Computed values

lanthanum nickel rhodium silicide (LaNiRhSi₂) [I4̄m2, no. 119] was studied in DFT (r2SCAN), where its Curie temperature (Tc) equals 176 K, its mean-field transition temperature T_MF equals 252 K, its Curie–Weiss θ equals 237 K and its energy width of the spin-wave spectrum equals 491 meV.
Within hybrid DFT (HSE06), Ra2DyNbO6 [Fm-3m] (remark: 4f levels left out) is found to have a computed smallest direct gap of 4.49 eV.
Zn on In's site in AgMg2InS4 [I-42m] (in the growth that favours it most) was studied in r²SCAN with HSE06 band edges (remark: further charges may be stable), where its formation energy in the +1 charge state with the Fermi level at the valence band maximum equals 0.79 eV and its formation energy in the -1 charge state with the Fermi level at the valence band maximum equals 1.95 eV.
yttrium titanium oxide (Y₂Ti₃O₉) [Pnma, no. 62] was studied in hybrid DFT (HSE06), where its computed band gap equals 3.88 eV.
Within DFT (r2SCAN), Ti₅Mn₄Cu intermetallic [P4/mmm, no. 123] (remark: the magnetic order is undecided) is found to have a magnetic moment of 0.00 μ_B/atom.
Na₂Mn(PO₄)F [P2₁/c, no. 14] was studied in r²SCAN+U, where its distance to the convex hull equals 0.0 meV/atom and its calculated density equals 3.32 g cm⁻³.
Ga₂GeO₅(010) [P1̄, no. 2] was studied in DFT (r2SCAN), where its surface ionization potential equals 7.71 eV.
silver gallium sulfide (AgGaS₂) [Pna2₁, no. 33] (at 300 K) was studied in DFT (r2SCAN), where its frequency ω at which the normalized cumulative κ_L of 100 nm grains reaches 50% equals 34 cm⁻¹ and its frequency ω at which the normalized cumulative κ_L of 100 nm grains reaches 90% equals 151 cm⁻¹.
Within DFT (r2SCAN), MnPd₄Bi intermetallic [C2/m, no. 12] is found to have a K_0 of 136 GPa.
barium manganese fluoride (BaMnF₅) [P2₁2₁2₁, no. 19] was studied in r²SCAN+U, where its calculated density equals 4.79 g cm⁻³ and its formation energy with respect to competing phases equals -27 meV/atom.
KRhH₂F₈ [P1̄, no. 2] was studied in r²SCAN+rVV10, where its K-site V_zz equals -2.47 ×10²¹ V/m², its EFG asymmetry (K) equals 0.95, its K quadrupolar coupling constant C_Q (absolute value) equals 3.61 MHz, its position of the highest-frequency peak in the potassium NQR spectrum equals 2.06 MHz, its Rh-site V_zz equals 18.6 ×10²¹ V/m² and its EFG asymmetry (Rh) equals 0.38.
strontium silver antimonide (SrAg₂Sb₂) [P4/nmm, no. 129] was studied in r²SCAN+rVV10, where its spectral position of the reflectivity minimum equals 660 nm and its reflectivity at the dip equals 30 %.
Within DFT (r2SCAN), FrNa2NbO4 [I-42m] is found to have a valence-band separation E_v1 − E_v2 of 0.00 eV.
The point defect Mn_Ca in ordered Sr₀.₂Ca₀.₈O [C2/m, no. 12] (site 4i at 0.4 0 0.6) was studied in r²SCAN with HSE06 band edges, where its ZPL (e⁻ capture at q = +1) equals 2.83 eV.
C11H14N2O4 [P-1] was studied in hybrid DFT (HSE06), where its computed smallest direct gap equals 2.80 eV and its computed band gap with SOC equals 2.78 eV.
Within r²SCAN + spin-orbit coupling, holes in CaRhF5 [C2/c] (remark: The undoped crystal's own electrons and holes change the coefficient by 10 μV/K or more up to 10¹⁹ per cm³ at 900 K, and the second set's often at heavier doping and lower temperature too. Those values, of which some even have their sign reversed, hang on the gap, and on giving electrons and holes the same relaxation time. r2SCAN usually makes a gap too narrow. HSE06 gives these bands a gap of 3.11 eV; The holes are so heavy that they may hop rather than move in bands, which the calculation assumes) is found to have a maximum power factor divided by relaxation time at 300 K of 10 ×10¹⁰ W/(m K² s), a maximum power factor divided by relaxation time at 600 K of 9.5 ×10¹⁰ W/(m K² s) and a maximum power factor divided by relaxation time at 900 K of 8.8 ×10¹⁰ W/(m K² s).